Calculated properties

| Formula | Symmetry | Theory | Result |
|---|---|---|---|
| In₃Al₄As₇ | R3m | DFT-PBEsol | cell volume V (hexagonal axes, Z = 3) 1051 Å³ |
| copper trifluoride | R3̄c | WC | cell volume V (hexagonal axes) 263.3 Å³; number of atoms in the cell 24; volume per atom 10.97 Å³ |